Within r2SCAN meta-GGA, RaSi5PN9 (space group Cc) is found to have a unit-cell volume of 759.0 Å³ and a number of formula units Z of 4.